Calculated properties

Q: What does DFT-r2SCAN give for UReB4 in Cmmm?
A: The B0 is 254 GPa.

Q: What does DFT-r2SCAN give for tetragonal Ru₄TaTi₃ in #139?
A: The B0 is 242 GPa.

Task: estimate the DFT-r2SCAN result for orthorhombic Fe₂Ga₃Sr in #63.
Answer: B0 77 GPa

Q: What does MACE-MPA-0 (machine-learned potential) give for orthorhombic EuGa₂Zn in #63?
A: The B0 is 48 GPa.

Task: estimate the r2SCAN+rVV10 result for alpha-O₅Te₂Tl₂.
Answer: B0 24 GPa

Q: What does PET-MAD-S 1.6 (machine-learned potential) give for orthorhombic Al₅RuTi₂ in #65?
A: The B0 is 121 GPa.

Task: estimate the DFT-r2SCAN result for SrCaIn4O8 in R3m.
Answer: B0 128 GPa

Q: What does r2SCAN+U give for YCrMoO6 in P-31c?
A: The B0 is 164 GPa.

Task: estimate the DFT-r2SCAN result for tetragonal Al₅Mn₂Sc in #139.
Answer: B0 85 GPa

Q: What does DFT-PBEsol give for cubic GaIrMgTi in #216?
A: The B0 is 161 GPa.

Q: What does DFT-PBEsol give for orthorhombic Ag₆AsAu₂ in #71?
A: The B0 is 126 GPa.

Q: What does DFT-r2SCAN give for tetragonal BiF₁₁Pd₂ in #140?
A: The B0 is 86 GPa.

Q: What does r2SCAN+rVV10 give for monoclinic GeSe₃Sr in #12?
A: The B0 is 35 GPa.

Task: estimate the DFT-r2SCAN result for tetragonal LaP₂Pd₂ in #129.
Answer: B0 131 GPa

Task: estimate the DFT-PBEsol result for NiAg2Si in I4/mmm.
Answer: B0 147 GPa

Task: estimate the PET-OMat-S (machine-learned potential) result for Cu7Fe in I4/mmm.
Answer: B0 141 GPa

Task: estimate the PET-OMAD-S (machine-learned potential) result for half-Heusler CoSnTa.
Answer: B0 167 GPa

Task: estimate the DFT-PBEsol result for Rh2Pd3 in R-3m.
Answer: B0 236 GPa

Task: estimate the DFT-PBEsol result for B33 HfPt.
Answer: B0 195 GPa

Q: What does DFT-r2SCAN give for hexagonal AsGaHf₄N₂ in #187?
A: The B0 is 175 GPa.

Q: What does DFT-r2SCAN give for triclinic Ag₂AuCuF₆ in #2?
A: The B0 is 56 GPa.

Q: What does DFT-PBEsol give for rhombohedral Be₆CdS₇ in #160?
A: The B0 is 88 GPa.

Q: What does PET-MAD-S 1.6 (machine-learned potential) give for Au3CuAg2 in C2/m?
A: The B0 is 113 GPa.

Q: What does DFT-r2SCAN give for Y4In3Al in P4/mmm?
A: The B0 is 63 GPa.

Q: What does MACE-MPA-0 (machine-learned potential) give for Zn3As2O8 in P-1?
A: The B0 is 65 GPa.

Q: What does DFT-r2SCAN give for monoclinic CrMgMnS₄ in #15?
A: The B0 is 80 GPa.

Task: estimate the SevenNet-l3i5+D3(BJ) (machine-learned potential) result for Pb2LaNbO6 in C2/m.
Answer: B0 101 GPa

Task: estimate the r2SCAN+rVV10 result for orthorhombic AcAsS in #62.
Answer: B0 70 GPa

Task: estimate the DFT-r2SCAN result for Zr4N3 in C2/m.
Answer: B0 210 GPa

Q: What does DFT-r2SCAN give for tetragonal Cu₂La₄O in #139?
A: The B0 is 63 GPa.

Q: What does DFT-PBEsol give for rhombohedral CrH₃Li₃O₃ in #146 (with the lattice vectors of Li₃MoO₃H₃)?
A: The B0 is 24 GPa.

Task: estimate the DFT-r2SCAN result for Ni2BeAl in Fm-3m.
Answer: B0 182 GPa